DFT results

With r2SCAN, we obtain for ZrNbMn (I4mm) a calculated bandgap energy of 0.00 eV.
Calculations on Si incorporated on the Al sublattice in K3Al2As3 (No. 11) with r2SCAN+rVV10 with HSE06 band edges yield a PL FWHM (300 K, hole capture, initial charge 0) of 0.29 eV.
Calculations on O1-nickel(IV) oxide (No. 164) with r2SCAN+rVV10 yield a volume of 9.6 Å³/atom.
Calculations on ordered NiGe0.5Si0.5 (No. 11) with r2SCAN yield an ε2 at 3 eV excluding the intraband (Drude) term of 13 and an ε2 at 5 eV excluding the intraband (Drude) term of 14.